* Ca2VPt3Si4 (space group P-4m2): r2SCAN meta-GGA total magnetic moment per atom 0.00 Bohr magnetons per atom
* NdRbGeS4 (space group P21/m, monoclinic): r²SCAN+rVV10 electron density-of-states effective mass 1.8 m_0, CB effective density of states at 300 K 5.9e+19 cm^-3, energy separation to the next conduction band 0.43 eV, mh* 0.90 m_0, DOS effective mass m*_DOS (holes) 2.1 m_0, NV (300 K) 7.5e+19 cm^-3
* junction between Al0.625Ga0.375N and In0.125Ga0.875N, coherently strained to (0001)-oriented GaN: HSE06+SOC (remark: this method failed a lab check: barrier for holes) valence band offset Ev(Al0.625Ga0.375N) − Ev(In0.125Ga0.875N) -0.500 eV
* BaCuSbSe3 (space group P-1), Mg substituting for Sb, 1 in 6: r2SCAN meta-GGA substitution energy E_sub -2.65 eV
* GaSi3C3N (space group Pm, monoclinic), electrons: r²SCAN+SOC thermoelectric power (TEP) at 600 K with doping of 1e+18 per cubic centimetre -534 μV K⁻¹, thermoelectric power (TEP) at 600 K with doping of 1e+19 per cubic centimetre -337 μV K⁻¹, thermoelectric power (TEP) at 600 K with doping of 1e+20 per cubic centimetre -156 μV K⁻¹, thermoelectric power (TEP) at 600 K with doping of 1e+21 per cubic centimetre -69 μV K⁻¹
* YCeSe3 (space group Cmcm, orthorhombic): r²SCAN+rVV10 electron density-of-states effective mass 0.41 m_0, CB effective density of states at 300 K 6.6e+18 cm^-3, E(next same-spin CB) − E(lowest CB) 0.46 eV, energy of the opposite-spin conduction band minimum above the CBM 0.11 eV, mh* 9.7 m_0, DOS effective mass m*_DOS (holes) 4.6 m_0
* Pd2CuSn (space group I4/mmm), -4.5% biaxial strain in the (010) plane: MACE-MPA-0 (machine-learned potential) lowest optical-branch frequency at the BZ center (negative for an imaginary mode) 100.2 cm⁻¹
* La3YbO4Se3 (space group Amm2): r2SCAN meta-GGA electron effective mass me* along the b direction 5.8 m_0